r²SCAN predicts that monoclinic Ni3Ca2Ba2C5 [C2/m, no. 12] has an interband ε_2 at 0.5 eV of 13, an interband ε_2 at 0.75 eV of 15, an interband ε_2 at 1 eV of 18, an interband ε_2 at 1.25 eV of 12, an interband ε_2 at 1.5 eV of 10 and an interband ε_2 at 2 eV of 8.8.